Simulation summary

LaNiGa3 in I-4m2 by DFT-r2SCAN => volume of the conventional unit cell 186.0 Å³, number of atoms in the cell 10
CrCa2O4 in #139 by DFT-r2SCAN => cell volume V (14 atoms) 163.9 Å³
HfO2 in P42/nmc by PET-OMAD-S+D3(BJ) (machine-learned potential) => unit cell volume 63.97 Å³, number of formula units Z 2, volume per atom 10.66 Å³
AlB3P4 in #215 by DFT-PBE => volume of the conventional unit cell (Z = 1) 111.5 Å³
Cd3Mg3S4Se2 in #8 by SevenNet-l3i5 (machine-learned potential) => cell volume 491.5 Å³, number of formula units Z 2
GaCoRuTa in #216 by SevenNet-0 (machine-learned potential) => unit-cell volume 227.2 Å³, number of formula units Z 4
Al2GaCuAs2S2 in #115 by DFT-r2SCAN => unit-cell volume 163.7 Å³, number of formula units Z 1
Ga2IrRuLa in #119 by BLYP => conventional cell volume (Z = 2) 203.1 Å³
Ni2YBaSi2 in #99 by vdW-DF3-opt2 => unit-cell volume (6 atoms) 123.2 Å³, volume per atom 20.53 Å³
In3AlSc4Y2N10 in #5 by DFT-r2SCAN => volume of the conventional unit cell 486.9 Å³, number of formula units Z 2, volume per atom 12.17 Å³
AgW4 in #87 by DFT-r2SCAN => conventional cell volume (Z = 2) 161.7 Å³
ZnMgC in #216 by vdW-DF3-opt1 => volume of the unit cell 143.6 Å³, number of formula units Z 4, volume per atom 11.97 Å³
Cd5Zn3Na2P2As4 in #42 by SevenNet-0 (machine-learned potential) => cell volume 1496 Å³, number of formula units Z 4, volume per atom 23.38 Å³
ZrCrCoO5 in #9 by r²SCAN+U => cell volume V 351.7 Å³, number of formula units Z 4, volume per atom 10.99 Å³
Sn2Rh2YMg in #164 by DFT (LDA) => unit cell volume 114.2 Å³, number of formula units Z 1, volume per atom 19.03 Å³
Cu3SF8 in #21 by DFT-PBEsol => unit cell volume (24 atoms) 325.3 Å³
ordered Zr0.5Ti0.5Pd3 in #194 by DFT-r2SCAN => unit cell volume 246.2 Å³, number of atoms in the cell 16, volume per atom 15.38 Å³
BiSn2Ga in #122 by DFT-HSE06 => unit-cell volume (Z = 4) 541.3 Å³
Ag7KB24O40 in #1 by r²SCANh => unit-cell volume (72 atoms) 670.3 Å³
HgAg2GeSe3Te in #8 by optPBE-vdW => conventional cell volume 466.5 Å³, number of formula units Z 2
In2SbN in #115 by PET-OMAD-S (machine-learned potential) => unit cell volume 94.47 Å³, number of atoms in the cell 4, volume per atom 23.62 Å³
Sn2InCo4Sb in #139 by MACE-MPA-0 (machine-learned potential) => unit cell volume 283.9 Å³, number of formula units Z 2
C12H8N2Se4 in #2 by r²SCAN+D3(BJ)-ATM => cell volume V (26 atoms) 324.8 Å³
alpha′-InAg3 by r²SCAN+D4 => cell volume V (4 atoms) 72.39 Å³, volume per atom 18.10 Å³
TiAsTe in #71 by DFT-r2SCAN => cell volume V (Z = 4) 243.5 Å³, volume per atom 20.29 Å³
AlVO4 in R-3 by r²SCAN+rVV10 => conventional cell volume (hexagonal axes) 421.9 Å³, number of atoms in the cell 36, volume per atom 11.72 Å³
Mg3ZnO4 in Cm by r²SCAN+rVV10 => cell volume 187.5 Å³, number of formula units Z 2
ordered Sn0.125Si0.875C in #156 by GFN1-xTB (tight binding) => volume of the unit cell 184.4 Å³, number of atoms in the cell 16
Ni3CuTi12 in #139 by PET-OMat-S (machine-learned potential) => conventional cell volume 492.6 Å³, number of atoms in the cell 32
Al4CuNi3 in #166 by DFT-PBEsol => volume of the conventional unit cell (hexagonal axes, 24 atoms) 287.6 Å³
ScMgCa2Se4 in #10 by DFT-r2SCAN => cell volume 184.0 Å³, number of formula units Z 1
MoTaSSe3 in #156 by PBE+D3(BJ) => cell volume V (6 atoms) 119.2 Å³